DFT results

With GGA-PBE, we obtain for Cu5Cl4Br [I4/mmm] a unit cell volume of 358.7 Å³ and a number of atoms in the cell of 20.

Calculations on KSmO2 [R-3m] with r2SCAN+rVV10 yield a unit cell volume (hexagonal axes, 12 atoms) of 202.7 Å³.

Calculations on Sr3Pb2Bi2Te2S6 [P-3m1] with r2SCAN+rVV10 yield a unit cell volume of 428.6 Å³ and a number of atoms in the cell of 15.

Calculations on marcasite CrSb<sub>2</sub> with GGA-PBE yield a unit cell volume (6 atoms) of 138.3 Å³.

Calculations on ZnTe [P6<sub>3</sub>mc] with MACE-MPA-0 (machine-learned potential) yield a unit cell volume of 478.0 Å³ and a number of formula units Z of 8.

With HISS+SOC, we obtain for Ga<sub>6</sub>AlAsSb<sub>6</sub> [Imm2] a unit cell volume of 769.2 Å³ and a number of atoms in the cell of 28.

Calculations on TaZnAl2 [I-4m2] with optB86b-vdW yield a unit cell volume (Z = 2) of 125.0 Å³.

Calculations on Ni<sub>4</sub>Cu<sub>5</sub>Sn<sub>3</sub> [P3m1] with GGA-PBEsol yield a unit cell volume of 157.7 Å³ and a number of formula units Z of 1.